Computed values

Tl$_5$Au$_2$Tc (#11) | DFT-r2SCAN | cell volume 2063 Å³ | number of atoms in the cell 80
KH2AsO4 (Fdd2) | DFT-r2SCAN | unit cell volume (64 atoms) 835.2 Å³